Computed values

Ti$_2$Nb$_2$SiC$_3$ in #194 | r2SCAN meta-GGA | net magnetic moment 0.00 μB per formula unit
TiCo$_6$Ge$_3$Si$_3$ in #156 | DFT (PBE) | magnetic moment per formula unit 0.34 μB
KCeB12 in Fm-3m | r2SCAN meta-GGA | total spin moment per formula unit 0.95 μB
PtNi$_2$ in #12 | r2SCAN meta-GGA | magnetic moment 2.04 μB/formula unit
B$_2$SO$_6$ in #5 | r2SCAN meta-GGA | total spin moment per formula unit 0.00 μB
OsSi in #221 | r2SCAN meta-GGA | net moment per formula unit 0.00 μB
LuSeCl in #59 | r²SCAN+rVV10 | total magnetic moment 0.00 μB/formula unit
CeNi4B in P6/mmm | DFT (PBE) | total spin moment 0.00 μB per formula unit
Mn$_2$Ni$_3$Ag in #123 | WC (remark: another spin order may be lower) | total magnetic moment 8.54 μB/formula unit
Co$_{20}$Ga$_3$B$_6$ in #225 | r2SCAN meta-GGA | total magnetic moment 23.63 μB/formula unit
delafossite CuTaN2 in R-3m | DFT (PBE) | magnetic moment per formula unit 0.00 μB
Ba$_4$MgHf$_3$O$_{11}$ in #47 | r2SCAN meta-GGA | net magnetic moment 0.00 μB per formula unit
Mn$_{11}$AuSe$_{12}$ in #12 | r²SCANh | net magnetic moment 4.00 μB/formula unit
Y2PSe in I41/amd | r2SCAN meta-GGA | magnetic moment per formula unit 0.00 μB
CuCd(SeO$_3$)$_2$ in #14 | r2SCAN meta-GGA | total spin moment 0.00 μB per formula unit
MoB4 in R-3m | r²SCAN+rVV10 | total spin moment 0.00 μB per formula unit
TiVO$_4$ in #65 | DFT (PBE) | total magnetic moment 1.00 μB per formula unit
Na$_3$VSe$_4$ in #14 | r²SCAN+rVV10 | total spin moment 0.00 μB per formula unit
Li2NiAs2O7 in Imma | PBE+U | total spin moment per formula unit 0.00 μB
Ti$_2$Ga$_3$ in #83 | DFT (PBE) | net moment 0.00 μB/formula unit
Zr$_4$FeNiAs$_2$ in #6 | r2SCAN meta-GGA | net magnetic moment 0.00 μB per formula unit
Sc3GaO in Pm-3m | r2SCAN meta-GGA | total spin moment 0.00 μB per formula unit
Co2AlSi2 in P3m1 | r2SCAN meta-GGA | total spin moment per formula unit 0.00 μB
NaCdIn2 in Cmcm | r²SCAN+rVV10 | net magnetic moment 0.00 μB per formula unit